Computed values

r2SCAN+rVV10 predicts that AlSr3P3 in Pnma, No. 62 has a C44 of 36.9 GPa, a C55 of 32.3 GPa and a C66 of 28.1 GPa.

r2SCAN gives MnInZrSe3 in Cmcm a C11 of 71.0 GPa, a C12 of 14.4 GPa, a C13 of 18.7 GPa, a C22 of 37.1 GPa, a C23 of 19.8 GPa and a C33 of 110 GPa.

r2SCAN predicts that CuSeO3 in P-1, No. 2 has a C24 of -5.6 GPa, a C25 of 1.3 GPa, a C26 of 3.3 GPa, a C34 of 3.3 GPa, a C35 of 4.1 GPa and a C36 of 9.2 GPa.

r2SCAN predicts that HfRb2H6 in Ama2, No. 40 has a C44 of 20.6 GPa, a C55 of 7.0 GPa and a C66 of 17.9 GPa.